{"formula": "Nb2O5", "sg": "P21/m", "case": "at 600 K", "xc": "r2SCAN+rVV10", "third-order anharmonic force in classically sampled thermal configurations as a percent of the harmonic force": 20, "four-phonon scattering as a percentage of all scattering of heat-carrying phonons": 14, "percentage of lattice thermal conductivity from wave-like tunnelling": 19}
{"formula": "gallium orthovanadate", "sg": "C2/m", "case": "Vac_Ga center, in the growth regime where the defect forms most readily", "xc": "r2SCAN with HSE06 band edges", "remark": "further charges may be stable", "formation energy ΔE_f with the Fermi level at the center of the bandgap [eV]": 3.84}